* C7H3IN4 in #4, under 1.5 GPa: RS-DDH theoretical band gap 4.15 eV
* Ni2Pd in #227: HSE06 theoretical band gap 0.00 eV